[the study of a defect in HSE06 (with r2SCAN's lattice and size correction)] SrHfGeO5 [C2/c], vanadium on the Sr site: defect's donor level by HSE06, below the conduction-band bottom = 2.66 eV, defect's acceptor level by HSE06, above the valence-band top = 4.83 eV, defect's deepest level by HSE06, from the nearer band edge = 2.66 eV
[the study of a defect in HSE06 (with r2SCAN+rVV10's lattice and size correction)] Al4SbAs3 [P-43m], F on As's site: defect's donor level by HSE06, below the conduction-band bottom = 0.87 eV, defect's deepest level by HSE06, from the nearer band edge = 0.52 eV
[a hydrogen-like model (on r2SCAN's band mass)] ordered LiMg0.25Zn0.75N [P-43m], vacant N site (Va(N)) (remark: a hydrogen-like estimate): defect's donor level by HSE06, below the conduction-band bottom = 0.02 eV
[the study of a defect in HSE06 (with r2SCAN's lattice and size correction)] Ba3W2O9 (barium tungsten oxide) [R-3c], H in an interstitial position (H(i)): defect's donor level by HSE06, below the conduction-band bottom = 1.10 eV, defect's acceptor level by HSE06, above the valence-band top = 3.98 eV, defect's deepest level by HSE06, from the nearer band edge = 1.10 eV, formation energy of interstitial H⁺ at the valence-band top, from H2 gas, by HSE06 = -2.23 eV